| Compound | Space group | Functional | Remark | Result |
|---|---|---|---|---|
| ReAu<sub>3</sub>AlSi | P4/nmm | r²SCAN | - | total spin moment 0.00 μB/formula unit |
| KPa2ScP4 | R-3m | r²SCAN | - | total spin moment per formula unit 0.00 μB |
| CoRu<sub>5</sub> | Amm2 | HSE | another spin order may be lower | net moment m per formula unit 2.21 μ_B |
| AlCoF6 | R-3, rhombohedral | GGA-PBEsol | another spin order may be lower | magnetic moment per formula unit 4.0 μB |
| Sn(NH<sub>3</sub>)<sub>2</sub>Br<sub>2</sub> | C2/m | r2SCAN+rVV10 | - | net moment 0.00 μB/formula unit |
| DyEr<sub>6</sub>S<sub>8</sub> | Fm-3m | r²SCAN | 4f moments left out | total magnetic moment 0.00 μB/formula unit |
| Tb4Nb2O11 | P2 | GGA-PBE | 4f moments left out | net moment per formula unit 0.00 μB |
| BaFeSi<sub>4</sub>O<sub>10</sub> | P4/nmm | r2SCAN+U | - | net magnetic moment 4.0 μB per formula unit |
| MgRhBi | Ima2 | r2SCAN+rVV10 | - | net moment m per formula unit 0.00 μ_B |
| Y<sub>3</sub>InS | Pnma | r2SCAN+rVV10 | the magnetic order is undecided | total spin moment per formula unit 0.9 μB |
| SrThCu<sub>2</sub>Ge<sub>2</sub>N<sub>2</sub> | P4mm | r²SCAN | - | total magnetic moment 0.00 μB per formula unit |
| Ni<sub>2</sub>O<sub>3</sub> | C2/m | r²SCAN | - | net moment 0.00 μB/formula unit |
| ZnZrNb<sub>2</sub>O<sub>8</sub> | P2/c | r²SCAN | - | net moment per formula unit 0.00 μB |
| Zr<sub>6</sub>AlGe | Fm-3m | r²SCAN | - | total magnetic moment 0.00 μB/formula unit |
| ScMn<sub>7</sub>Fe<sub>5</sub> | Cm | r²SCAN | - | magnetic moment 14.06 μB/formula unit |
| Zr<sub>2</sub>VS<sub>4</sub>Te<sub>2</sub> | Cm | HSE06+D3(BJ) | another spin order may be lower | M<sub>tot</sub> 1.78 μB per formula unit |